Compound, Symmetry, System, Method, "Γ_4ph/Γ_total of heat-carrying modes (300 K, BTE, HSE06) [%]", "Phonon mean free path at 50% cumulative lattice thermal conductivity at 300 K (BTE, HSE06) [nm]"
VMgCsF6, #74, temperature: 300, DFT-HSE06, 19.9, 1.9
SnLa2Se, #141, "temperature: 300, grain: 1", DFT-HSE06, 15.1, 42.4
SnGd2I2, #164, temperature: 300, HSE06+D3, 10.6, 28.3
Sb8Te9, #166, -, HSE06+D3, 8.2, 11.1